formula & space group & method & remark & result \\
\hline
AuNaSe$_2$ & P2$_1$/c, #14 & hybrid DFT (HSE06) & - & unit cell volume 396.2 Å³; number of formula units Z 4; volume per atom 24.76 Å³ \\
MnNaIBr$_2$ & P2$_1$/m, #11 & r2SCAN+U+rVV10 & - & unit cell volume 303.4 Å³; number of formula units Z 2 \\
ZrTi2TaN4 & P2/m & DFT (r2SCAN) & - & unit cell volume 83.34 Å³; number of formula units Z 1 \\
Hf$_2$ON$_2$ & P1, #1 & DFT (r2SCAN) & - & unit cell volume (40 atoms) 507.6 Å³; volume per atom 12.69 Å³ \\
InYMgSiO$_6$ & R3, #146 & DFT (r2SCAN) & - & unit cell volume (hexagonal axes, 30 atoms) 307.6 Å³ \\
PaBiO$_4$ & P4/nmm, #129 & DFT (r2SCAN) & - & unit cell volume 166.6 Å³; number of formula units Z 2 \\
Pt$_5$Ta & P2/m, #10 & DFT-PBEsol & - & unit cell volume 91.80 Å³; number of atoms in the cell 6; volume per atom 15.30 Å³ \\
WFe$_3$V$_4$ & Im$\bar{3}$m, #229 & DFT (r2SCAN) & doubtful & unit cell volume 211.0 Å³; number of formula units Z 2 \\
MgYSn2 & P4/mmm & r2SCAN+SOC & - & unit cell volume 98.55 Å³; number of atoms in the cell 4; volume per atom 24.64 Å³ \\
Zn$_2$IrHf & Fm$\bar{3}$m, #225 & DFT (r2SCAN) & - & unit cell volume 239.2 Å³; number of formula units Z 4 \\
TiCrRb$_2$S$_4$ & Fddd, #70 & r2SCAN+rVV10 & - & unit cell volume (Z = 8) 1796 Å³ \\
GaRhZr$_4$ & I422, #97 & DFT (r2SCAN) & - & unit cell volume 239.0 Å³; number of atoms in the cell 12 \\
Mo$_8$SnZr$_7$O$_{32}$ & I$\bar{4}$, #82 & r2SCAN+U & - & unit cell volume (96 atoms) 1014 Å³ \\
Ga3Al2P2Sb3 & I-4m2 & hybrid DFT (HSE06) & - & unit cell volume 506.4 Å³; number of formula units Z 2 \\
Zn$_2$CdS$_3$ & Cc, #9 & DFT-PBEsol & - & unit cell volume 500.5 Å³; number of atoms in the cell 24; volume per atom 20.85 Å³ \\
HgRb$_2$Cl$_4$ & Ama2, #40 & r2SCAN+rVV10 & - & unit cell volume 889.3 Å³; number of atoms in the cell 28 \\
Pb4SeS3 & Cmmm & DFT-PBEsol & - & unit cell volume 422.1 Å³; number of atoms in the cell 16 \\
Sr2Pd6PTe & Pmmn & DFT (r2SCAN) & - & unit cell volume 419.8 Å³; number of formula units Z 2 \\
Na4Ni3ScO8 & C2/m & DFT (r2SCAN) & - & unit cell volume 326.4 Å³; number of formula units Z 2 \\
Pt$_2$TeO$_6$ & P31m, #157 & DFT (r2SCAN) & - & unit cell volume (9 atoms) 113.2 Å³ \\
magnesium metaphosphate (MgP$_2$O$_6$) & P$\bar{3}$1m, #162 & DFT-PBEsol & - & unit cell volume 78.49 Å³; number of atoms in the cell 9 \\
Ni$_3$Pt$_2$Co$_3$ & P4mm, #99 & DFT-PBEsol & - & unit cell volume 93.45 Å³; number of atoms in the cell 8 \\
RuCoMo$_2$W & Fmm2, #42 & r2SCAN+rVV10 & - & unit cell volume 283.8 Å³; number of atoms in the cell 20 \\
BiSn$_4$Ga$_2$As & P1, #1 & DFT-PBEsol & - & unit cell volume 496.2 Å³; number of atoms in the cell 16; volume per atom 31.01 Å³ \\